Computed values

BaSr3Pd (Pm-3m), K_Ba center, 1-in-8 replacement | HISS | electronic DOS in a window of about ±0.4 eV centered on the Fermi energy 0.726 states/eV per atom
VTa4NbC6 (P3m1) | r2SCAN+rVV10 | electronic DOS in a window of about ±0.4 eV centered on the Fermi energy 0.342 states/eV per atom
Ca2AgIn8 (P4/mmm), v_Ag (q = 0) center, supercell size: 44 atoms | r2SCAN+D4 | electronic DOS in a window of about ±0.4 eV centered on the Fermi energy 0.415 states/eV per atom
MnRuIn2Sn2 (P4212) | DFT (r2SCAN) | electronic DOS in a window of about ±0.4 eV centered on the Fermi energy 0.499 states/eV per atom | spin polarisation near the Fermi level -19.36 % | largest single-site spin moment (m_max) 3.426 μB
Ti6Ru2CoNiCu2 (I4mm) | DFT-PBEsol | electronic DOS in a window of about ±0.4 eV centered on the Fermi energy 0.956 states/eV per atom | G_H 60.54 GPa | Hill-averaged Young's modulus 163.6 GPa | maximum zone-centre vibrational frequency of the computational cell 302.5 1/cm | ν (Hill average) 0.351 | longitudinal wave speed c_L in a polycrystal 5.961 km/s
NbSe2 (Cm) | rVV10 | electronic DOS in a window of about ±0.4 eV centered on the Fermi energy 0.760 states/eV per atom
Sr3Ca3CoCu2Al3 (Cm), at a pressure of 2 GPa | DFT (r2SCAN) | electronic DOS in a window of about ±0.4 eV centered on the Fermi energy 0.824 states/eV per atom
H-phase Ti2AlC, Cr_Ti center, 1-in-16 replacement | DFT-PBEsol | electronic DOS in a window of about ±0.4 eV centered on the Fermi energy 0.421 states/eV per atom
SrRh2Sn2 (P4/nmm), Rh_Sn (q = 0) center (4-fold site), supercell size: 30 atoms | SOGGA | electronic DOS in a window of about ±0.4 eV centered on the Fermi energy 0.615 states/eV per atom
MgSc2Hf (R-3m), neutral Sc-on-Hf antisite, 36-atom cell | HSE12 | electronic DOS in a window of about ±0.4 eV centered on the Fermi energy 0.701 states/eV per atom
Ni3Sn (P63/mmc) | HSE12 | electronic DOS in a window of about ±0.4 eV centered on the Fermi energy 0.309 states/eV per atom
La6Sb3Se2S (C2/m) | hybrid DFT (HSE06) | electronic DOS in a window of about ±0.4 eV centered on the Fermi energy 0.350 states/eV per atom
Co2Ni3 (C2/m) | DFT-PBEsol | electronic DOS in a window of about ±0.4 eV centered on the Fermi energy 1.177 states/eV per atom | spin polarisation near the Fermi level -65.79 % | G_H 120.2 GPa | Hill-averaged Young's modulus 308.3 GPa | maximum zone-centre vibrational frequency of the computational cell 280.0 1/cm | largest single-site spin moment (m_max) 1.701 μB [lab value: Co0.4Ni0.6 (alloy, Fm-3m): Young's modulus = 199.07 GPa (film, electrodeposited)]
Sn5Ge10Pb (P3m1), ε_biax = +1% in the (0001) plane | DFT-PBEsol | electronic DOS in a window of about ±0.4 eV centered on the Fermi energy 0.139 states/eV per atom | avg. in-plane stress (+ = tension) 1.115 GPa
Y4AgIn (P4/mmm), Cu substituting for Ag, 1 in 4 | DFT (r2SCAN) | electronic DOS in a window of about ±0.4 eV centered on the Fermi energy 1.127 states/eV per atom
Sc4Sb3Se (Pmm2), neutral Sc-on-Sb antisite (site 1 of 3), 32-atom cell | DFT (r2SCAN) | electronic DOS in a window of about ±0.4 eV centered on the Fermi energy 0.604 states/eV per atom